r2SCAN+U gives Cu$_3$TiO$_4$ in P$\bar{1}$, triclinic a unit cell volume of 184.2 Å³, a number of atoms in the cell of 16 and a volume per atom of 11.51 Å³.

r2SCAN meta-GGA gives CePt$_4$B in P6/mmm, hexagonal a unit cell volume of 198.2 Å³ and a number of formula units Z of 2.

SevenNet-0 (machine-learned potential) gives LaY4N5 in R-3m a unit cell volume (hexagonal axes) of 466.5 Å³ and a number of formula units Z of 3.

DFT (PBEsol) gives HfSe$_2$ in Fddd, orthorhombic a unit cell volume (Z = 24) of 1796 Å³.

SCAN+rVV10 predicts that MoNi$_2$Al in P4/mmm, tetragonal has a unit cell volume (4 atoms) of 48.27 Å³.

PET-OMAD-S (machine-learned potential) predicts that Ag$_2$Cu$_2$Al in R3m, rhombohedral has a unit cell volume (hexagonal axes) of 216.4 Å³ and a number of atoms in the cell of 15.

r2SCAN meta-GGA predicts that PtAu in R$\bar{3}$m, rhombohedral has a unit cell volume (hexagonal axes, Z = 3) of 98.07 Å³ and a volume per atom of 16.34 Å³.

r2SCAN+rVV10 gives C$_{16}$H$_{14}$FeN$_5$O$_3$S in P$\bar{1}$, triclinic a unit cell volume (80 atoms) of 831.2 Å³.

DFT (PBEsol) gives SrYGa in P4/nmm, tetragonal a unit cell volume of 185.6 Å³ and a number of atoms in the cell of 6.

DFT (PBE) gives LaPdHg$_2$ in Cmcm, orthorhombic a unit cell volume (Z = 4) of 380.3 Å³.

r2SCAN+D3(BJ) gives RhO$_2$ in R$\bar{3}$m, rhombohedral a unit cell volume (hexagonal axes) of 102.9 Å³, a number of formula units Z of 3 and a volume per atom of 11.43 Å³.

MS0 predicts that HgMg$_3$Se$_4$ in P$\bar{4}$3m, cubic has a unit cell volume (8 atoms) of 215.9 Å³.

r2SCAN meta-GGA predicts that GaSiO$_3$ in P$\bar{3}$1m, trigonal has a unit cell volume (10 atoms) of 114.7 Å³.

r2SCAN+rVV10 predicts that Cm$_3$BO$_6$ in Cmc2$_1$, orthorhombic has a unit cell volume (40 atoms) of 527.2 Å³ and a volume per atom of 13.18 Å³.

PET-OMat-S (machine-learned potential) predicts that Ag$_3$VF$_7$ in Cm, monoclinic has a unit cell volume (Z = 2) of 338.3 Å³ and a volume per atom of 15.38 Å³.

DFT (PBE) predicts that VMnRh2 in Fm-3m has a unit cell volume (Z = 4) of 222.9 Å³ and a volume per atom of 13.93 Å³.

r2SCAN meta-GGA gives CdGa$_{39}$N$_{40}$ in I$\bar{4}$, tetragonal a unit cell volume (Z = 2) of 1837 Å³ and a volume per atom of 11.48 Å³.

BEEF-vdW predicts that InAlWO6 in P-31c has a unit cell volume of 206.0 Å³, a number of atoms in the cell of 18 and a volume per atom of 11.44 Å³.

PET-OMat-S (machine-learned potential) predicts that CaLaRh2 in P4/mmm has a unit cell volume (4 atoms) of 87.36 Å³.

DFT (PBEsol) gives Ga$_2$InN$_3$ in Immm, orthorhombic a unit cell volume of 126.4 Å³, a number of formula units Z of 2 and a volume per atom of 10.53 Å³.

r2SCAN meta-GGA gives BaMnRhP2 in I-4m2 a unit cell volume (Z = 2) of 191.8 Å³.

rev-vdW-DF2 gives NbWTe4 in Cm a unit cell volume of 309.9 Å³, a number of atoms in the cell of 12 and a volume per atom of 25.83 Å³.

vdW-DF3-opt2 gives Sr$_2$IrCd in Cm, monoclinic a unit cell volume of 273.8 Å³ and a number of atoms in the cell of 8.

PET-OMAD-S (machine-learned potential) predicts that TaAs$_2$ in C2/m, monoclinic has a unit cell volume (12 atoms) of 212.5 Å³.

r2SCAN meta-GGA gives I-Cu$_2$WS$_4$ a unit cell volume of 311.6 Å³, a number of formula units Z of 2 and a volume per atom of 22.26 Å³.

r2SCAN+rVV10 predicts that K$_2$Rh$_3$Te$_6$ in C2/m, monoclinic has a unit cell volume (Z = 2) of 653.4 Å³.

HSE06 hybrid DFT gives Mg2CdZnSe4 in I-42m a unit cell volume (16 atoms) of 418.1 Å³ and a volume per atom of 26.13 Å³.

CHGNet 0.3.0 (machine-learned potential) predicts that PbZnTe2 in I4/mcm has a unit cell volume of 478.2 Å³ and a number of atoms in the cell of 16.

rev-vdW-DF2 gives B$_2$OS$_2$ in P6$_3$/mmc, hexagonal a unit cell volume of 129.2 Å³ and a number of formula units Z of 2.

HSE06 hybrid DFT predicts that MgTiZn in P4/nmm, tetragonal has a unit cell volume of 106.1 Å³ and a number of atoms in the cell of 6.

r2SCAN meta-GGA predicts that Li$_3$NiCu$_5$Ge$_3$ in P3m1, trigonal has a unit cell volume of 145.9 Å³ and a number of formula units Z of 1.

r2SCAN meta-GGA gives LaMnGa4 in Pmma a unit cell volume (Z = 2) of 228.7 Å³.